Calculated properties

Formula  Space group  Functional  Result
rhombohedral ordered Al0.75Ga0.25H3  R-3m  DFT (PBE)  unit cell volume (hexagonal axes, 48 atoms) 571.5 Å³
rhombohedral AuPSr2  R3m  WC  unit cell volume (hexagonal axes, Z = 3) 359.4 Å³; volume per atom 29.95 Å³